DFT results

formula & symmetry & method & total spin moment per formula unit [μB] \\
\hline
AgCuF$_6$ & R$\bar{3}$, No. 148 & rVV10 & 0.00 \\
BaIr & R$\bar{3}$m, No. 166 & HSE06 & 0.81 \\
Mn$_2$FeAuTe$_4$ & P222$_1$, No. 17 & r2SCAN & 0.00 \\
Al$_4$Zr$_3$Ta$_3$N$_{12}$ & R$\bar{3}$m, No. 166 & r2SCAN & 0.00 \\
NbVSi & Pnma & r2SCAN & 0.00 \\
Ba2Sb2O5 & Pnma & r2SCAN & 0.00 \\
Sc$_2$Fe$_9$Al$_8$ & R$\bar{3}$m, No. 166 & r2SCAN & 16.80 \\
SrCu(SeO$_3$)$_2$ & C2/c, No. 15 & r2SCAN & 0.00 \\